Calculated properties

1. Ba(SCN)2 (C2/c, monoclinic): r²SCAN isochoric heat capacity (50 K) 52.5 J/(mol K), isochoric heat capacity (100 K) 86.1 J/(mol K), isochoric heat capacity (200 K) 115.5 J/(mol K), isochoric heat capacity (298 K) 131.6 J/(mol K), isochoric heat capacity (600 K) 151.9 J/(mol K), isochoric heat capacity (1000 K) 162.4 J/(mol K)
2. NiGaV3Se8 (R3m, rhombohedral): r²SCAN isochoric heat capacity (50 K) 92 J/(mol K), isochoric heat capacity (100 K) 204 J/(mol K), isochoric heat capacity (200 K) 283 J/(mol K), isochoric heat capacity (298 K) 304 J/(mol K), isochoric heat capacity (600 K) 320 J/(mol K), isochoric heat capacity (1000 K) 322 J/(mol K)
3. RbV(HPO3)2 (Cmc2_1, orthorhombic): r²SCAN+U isochoric heat capacity (50 K) 40 J/(mol K), isochoric heat capacity (100 K) 86 J/(mol K), isochoric heat capacity (200 K) 145 J/(mol K), isochoric heat capacity (298 K) 181 J/(mol K), isochoric heat capacity (600 K) 242 J/(mol K), isochoric heat capacity (1000 K) 271 J/(mol K)
4. Li2NiW2O8 (P-1, triclinic): r²SCAN+U isochoric heat capacity (50 K) 27 J/(mol K), isochoric heat capacity (100 K) 86 J/(mol K), isochoric heat capacity (200 K) 183 J/(mol K), isochoric heat capacity (298 K) 237 J/(mol K), isochoric heat capacity (600 K) 295 J/(mol K), isochoric heat capacity (1000 K) 313 J/(mol K)
5. K2Zn2Si8O19 (C2): r²SCAN isochoric heat capacity (50 K) 96 J/(mol K), isochoric heat capacity (100 K) 220 J/(mol K), isochoric heat capacity (200 K) 391 J/(mol K), isochoric heat capacity (298 K) 502 J/(mol K), isochoric heat capacity (600 K) 663 J/(mol K), isochoric heat capacity (1000 K) 728 J/(mol K)
6. Ba2MnO3 (C2/c, monoclinic): r²SCAN+U isochoric heat capacity (50 K) 38.4 J/(mol K), isochoric heat capacity (100 K) 79.8 J/(mol K), isochoric heat capacity (200 K) 118.2 J/(mol K), isochoric heat capacity (298 K) 133.2 J/(mol K), isochoric heat capacity (600 K) 145.2 J/(mol K), isochoric heat capacity (1000 K) 148.2 J/(mol K)
7. VO2 (P4/ncc): r²SCAN+U isochoric heat capacity (50 K) 4.5 J/(mol K), isochoric heat capacity (100 K) 18.0 J/(mol K), isochoric heat capacity (200 K) 41.4 J/(mol K), isochoric heat capacity (298 K) 54.0 J/(mol K), isochoric heat capacity (600 K) 68.1 J/(mol K), isochoric heat capacity (1000 K) 72.3 J/(mol K) [lab value: heat capacity = 62.59 J/(mol K) (A (low-temperature), 298 K)]
8. PbBiO2Cl (Cmcm): r²SCAN isochoric heat capacity (50 K) 43.5 J/(mol K), isochoric heat capacity (100 K) 72.0 J/(mol K), isochoric heat capacity (200 K) 99.5 J/(mol K), isochoric heat capacity (298 K) 111.0 J/(mol K), isochoric heat capacity (600 K) 121.0 J/(mol K), isochoric heat capacity (1000 K) 123.5 J/(mol K)
9. BiCrSe3 (P2_1/m, monoclinic): r²SCAN+rVV10 isochoric heat capacity (50 K) 46.0 J/(mol K), isochoric heat capacity (100 K) 88.0 J/(mol K), isochoric heat capacity (200 K) 113.0 J/(mol K), isochoric heat capacity (298 K) 119.0 J/(mol K), isochoric heat capacity (600 K) 123.5 J/(mol K), isochoric heat capacity (1000 K) 124.0 J/(mol K)
10. Ba2Zn(BO3)2 (R-3m, rhombohedral): r²SCAN isochoric heat capacity (50 K) 44 J/(mol K), isochoric heat capacity (100 K) 102 J/(mol K), isochoric heat capacity (200 K) 161 J/(mol K), isochoric heat capacity (298 K) 194 J/(mol K), isochoric heat capacity (600 K) 241 J/(mol K), isochoric heat capacity (1000 K) 261 J/(mol K)
11. CuZnV2O7 (C2, monoclinic): r²SCAN isochoric heat capacity (50 K) 40 J/(mol K), isochoric heat capacity (100 K) 94 J/(mol K), isochoric heat capacity (200 K) 165 J/(mol K), isochoric heat capacity (298 K) 204 J/(mol K), isochoric heat capacity (600 K) 250 J/(mol K), isochoric heat capacity (1000 K) 264 J/(mol K)
12. perovskite KCuF3 (I4/mcm, tetragonal): r²SCAN isochoric heat capacity (50 K) 28.0 J/(mol K), isochoric heat capacity (100 K) 66.0 J/(mol K), isochoric heat capacity (200 K) 99.0 J/(mol K), isochoric heat capacity (298 K) 111.0 J/(mol K), isochoric heat capacity (600 K) 121.0 J/(mol K), isochoric heat capacity (1000 K) 123.5 J/(mol K)
13. RbYbO2 (R-3m, rhombohedral): r²SCAN isochoric heat capacity (50 K) 24.0 J/(mol K), isochoric heat capacity (100 K) 48.4 J/(mol K), isochoric heat capacity (200 K) 76.0 J/(mol K), isochoric heat capacity (298 K) 87.2 J/(mol K), isochoric heat capacity (600 K) 96.4 J/(mol K), isochoric heat capacity (1000 K) 98.4 J/(mol K)
14. KScO2 (R-3m, rhombohedral): r²SCAN isochoric heat capacity (50 K) 9.2 J/(mol K), isochoric heat capacity (100 K) 33.6 J/(mol K), isochoric heat capacity (200 K) 67.2 J/(mol K), isochoric heat capacity (298 K) 82.0 J/(mol K), isochoric heat capacity (600 K) 94.8 J/(mol K), isochoric heat capacity (1000 K) 98.0 J/(mol K)
15. InAlP2 (P-4m2, tetragonal): r²SCAN isochoric heat capacity (50 K) 19.6 J/(mol K), isochoric heat capacity (100 K) 42.8 J/(mol K), isochoric heat capacity (200 K) 73.6 J/(mol K), isochoric heat capacity (298 K) 86.0 J/(mol K), isochoric heat capacity (600 K) 96.0 J/(mol K), isochoric heat capacity (1000 K) 98.4 J/(mol K)
16. FeB4 (Pnnm): r²SCAN isochoric heat capacity (50 K) 2.0 J/(mol K), isochoric heat capacity (100 K) 13.5 J/(mol K), isochoric heat capacity (200 K) 46.5 J/(mol K), isochoric heat capacity (298 K) 72.5 J/(mol K), isochoric heat capacity (600 K) 106.5 J/(mol K), isochoric heat capacity (1000 K) 117.5 J/(mol K)
17. BaCrAsO6 (P312, trigonal): r²SCAN+U isochoric heat capacity (50 K) 30.6 J/(mol K), isochoric heat capacity (100 K) 66.6 J/(mol K), isochoric heat capacity (200 K) 126.0 J/(mol K), isochoric heat capacity (298 K) 162.9 J/(mol K), isochoric heat capacity (600 K) 205.2 J/(mol K), isochoric heat capacity (1000 K) 216.9 J/(mol K)
18. Ti4O7 (P1): r²SCAN+U isochoric heat capacity (50 K) 15 J/(mol K), isochoric heat capacity (100 K) 65 J/(mol K), isochoric heat capacity (200 K) 157 J/(mol K), isochoric heat capacity (298 K) 206 J/(mol K), isochoric heat capacity (600 K) 254 J/(mol K), isochoric heat capacity (1000 K) 266 J/(mol K) [lab value: Ti4O7 (P-1): heat capacity = 49.83 cal/(mol K) (298 K)]
19. Sc2CF2 (R-3m, rhombohedral): r²SCAN+rVV10 isochoric heat capacity (50 K) 7.0 J/(mol K), isochoric heat capacity (100 K) 36.0 J/(mol K), isochoric heat capacity (200 K) 80.5 J/(mol K), isochoric heat capacity (298 K) 100.0 J/(mol K), isochoric heat capacity (600 K) 117.5 J/(mol K), isochoric heat capacity (1000 K) 122.0 J/(mol K)
20. Sc6Co16Si7 (Fm-3m): r²SCAN isochoric heat capacity (50 K) 78 J/(mol K), isochoric heat capacity (100 K) 316 J/(mol K), isochoric heat capacity (200 K) 563 J/(mol K), isochoric heat capacity (298 K) 644 J/(mol K), isochoric heat capacity (600 K) 702 J/(mol K), isochoric heat capacity (1000 K) 716 J/(mol K)
21. Cr5B3 (I4/mcm, tetragonal): r²SCAN isochoric heat capacity (50 K) 7.2 J/(mol K), isochoric heat capacity (100 K) 45.6 J/(mol K), isochoric heat capacity (200 K) 112.0 J/(mol K), isochoric heat capacity (298 K) 146.4 J/(mol K), isochoric heat capacity (600 K) 183.2 J/(mol K), isochoric heat capacity (1000 K) 193.6 J/(mol K)
22. Ca2Ag3TaO6 (C2/m, monoclinic): r²SCAN isochoric heat capacity (50 K) 67 J/(mol K), isochoric heat capacity (100 K) 124 J/(mol K), isochoric heat capacity (200 K) 204 J/(mol K), isochoric heat capacity (298 K) 245 J/(mol K), isochoric heat capacity (600 K) 283 J/(mol K), isochoric heat capacity (1000 K) 293 J/(mol K)
23. delafossite AgAlO2 (R-3m, rhombohedral): r²SCAN isochoric heat capacity (50 K) 10.8 J/(mol K), isochoric heat capacity (100 K) 26.4 J/(mol K), isochoric heat capacity (200 K) 55.2 J/(mol K), isochoric heat capacity (298 K) 72.8 J/(mol K), isochoric heat capacity (600 K) 91.2 J/(mol K), isochoric heat capacity (1000 K) 96.4 J/(mol K)
24. Zr3Si (P4_2/n, tetragonal): r²SCAN isochoric heat capacity (50 K) 25.2 J/(mol K), isochoric heat capacity (100 K) 59.6 J/(mol K), isochoric heat capacity (200 K) 85.2 J/(mol K), isochoric heat capacity (298 K) 92.4 J/(mol K), isochoric heat capacity (600 K) 98.0 J/(mol K), isochoric heat capacity (1000 K) 99.2 J/(mol K)
25. Ru2Si3 (Pbcn, orthorhombic): r²SCAN isochoric heat capacity (50 K) 13.0 J/(mol K), isochoric heat capacity (100 K) 46.0 J/(mol K), isochoric heat capacity (200 K) 89.0 J/(mol K), isochoric heat capacity (298 K) 106.0 J/(mol K), isochoric heat capacity (600 K) 119.5 J/(mol K), isochoric heat capacity (1000 K) 123.0 J/(mol K)
26. Sr5Ta4O15 (P-3c1, trigonal): r²SCAN isochoric heat capacity (50 K) 98 J/(mol K), isochoric heat capacity (100 K) 235 J/(mol K), isochoric heat capacity (200 K) 396 J/(mol K), isochoric heat capacity (298 K) 475 J/(mol K), isochoric heat capacity (600 K) 559 J/(mol K), isochoric heat capacity (1000 K) 583 J/(mol K)
27. Sr2Sb2O7 weberite: r²SCAN isochoric heat capacity (50 K) 34 J/(mol K), isochoric heat capacity (100 K) 91 J/(mol K), isochoric heat capacity (200 K) 170 J/(mol K), isochoric heat capacity (298 K) 212 J/(mol K), isochoric heat capacity (600 K) 255 J/(mol K), isochoric heat capacity (1000 K) 267 J/(mol K)
28. CaBiO3 (R3, rhombohedral): r²SCAN isochoric heat capacity (50 K) 19.5 J/(mol K), isochoric heat capacity (100 K) 49.5 J/(mol K), isochoric heat capacity (200 K) 88.5 J/(mol K), isochoric heat capacity (298 K) 105.0 J/(mol K), isochoric heat capacity (600 K) 119.0 J/(mol K), isochoric heat capacity (1000 K) 122.5 J/(mol K)
29. C6H14Cl4N4 (Pnnm, orthorhombic): r²SCAN+rVV10 isochoric heat capacity (50 K) 59 J/(mol K), isochoric heat capacity (100 K) 129 J/(mol K), isochoric heat capacity (200 K) 216 J/(mol K), isochoric heat capacity (298 K) 274 J/(mol K), isochoric heat capacity (600 K) 420 J/(mol K), isochoric heat capacity (1000 K) 532 J/(mol K)
30. Pb2As2O5 (P2_1/c, monoclinic): r²SCAN isochoric heat capacity (50 K) 61.2 J/(mol K), isochoric heat capacity (100 K) 106.2 J/(mol K), isochoric heat capacity (200 K) 157.5 J/(mol K), isochoric heat capacity (298 K) 183.6 J/(mol K), isochoric heat capacity (600 K) 211.5 J/(mol K), isochoric heat capacity (1000 K) 219.6 J/(mol K)
31. Na2PtH4 (I4/mmm, tetragonal): r²SCAN isochoric heat capacity (50 K) 31.5 J/(mol K), isochoric heat capacity (100 K) 58.1 J/(mol K), isochoric heat capacity (200 K) 84.0 J/(mol K), isochoric heat capacity (298 K) 100.8 J/(mol K), isochoric heat capacity (600 K) 133.0 J/(mol K), isochoric heat capacity (1000 K) 153.3 J/(mol K)
32. In2ZrS3 (P2_1/m, monoclinic): r²SCAN+rVV10 isochoric heat capacity (50 K) 57.6 J/(mol K), isochoric heat capacity (100 K) 98.4 J/(mol K), isochoric heat capacity (200 K) 131.4 J/(mol K), isochoric heat capacity (298 K) 140.4 J/(mol K), isochoric heat capacity (600 K) 147.6 J/(mol K), isochoric heat capacity (1000 K) 148.8 J/(mol K)